Computed values

## zinc chromium aluminum oxide Zn2CrAl3O8 (space group R-3m, No. 166)
M06-SX results
remark: other calculations of this phase find no net moment
magnetic moment: 3.00 μB/formula unit

## tantalum carbide Ta4C3 (space group P63/mmc, No. 194)
r2SCAN results
magnetic moment: 0.00 μB/formula unit

## Bi2Ge2O7 (space group P-1, No. 2)
r2SCAN results
magnetic moment: 0.00 μB/formula unit

## barium manganese selenide BaMn3Se4 (space group Cm, No. 8)
r2SCAN results
magnetic moment: 0.00 μB/formula unit

## BOF (boron fluoride oxide) (space group Pca21, No. 29)
r2SCAN results
magnetic moment: 0.00 μB/formula unit

## sodium lithium carbide NaLi2C12 (space group P6/mmm, No. 191)
r2SCAN results
magnetic moment: 0.00 μB/formula unit

## RuMgLaSrO6 (space group P21, No. 4)
r2SCAN results
magnetic moment: 0.00 μB/formula unit

## calcium lead bromide Ca2PbBr6 (space group P-31m, No. 162)
r2SCAN+rVV10 results
magnetic moment: 0.00 μB/formula unit

## strontium mercury silicide Sr5Hg2Si (space group I4/mcm, No. 140)
r2SCAN results
magnetic moment: 1.40 μB/formula unit

## scandium vanadium oxide ScVO3 (space group R3c, No. 161)
PBEsol results
remark: another spin order may be lower
magnetic moment: 2.0 μB/formula unit

## calcium ruthenium lead oxide CaRuPb2O6 (space group R-3, No. 148)
PBEsol results
magnetic moment: 1.43 μB/formula unit

## zinc-blende AlAs (space group F-43m)
HSEsol results
magnetic moment: 0.00 μB/formula unit

## lithium gold tantalum oxide Li4AuTa7O22 (space group R-3, No. 148)
r2SCANh results
magnetic moment: 0.00 μB/formula unit

## K4AcPu3O12 (space group I4/mmm)
r2SCAN results
magnetic moment: 5.0 μB/formula unit

## Sc6IrCo5 (space group Cmmm)
HSE06 results
remark: other calculations of this phase find no net moment
magnetic moment: 1.1 μB/formula unit

## Sr2La3Nb3O14 (space group C2)
r2SCAN results
magnetic moment: 0.00 μB/formula unit